Calculated properties

GaAg7Sr2 in P-4m2 by r²SCAN => Poisson ratio 0.43, density 7.22 g/cm³, hydrostatic bulk modulus 55.0 GPa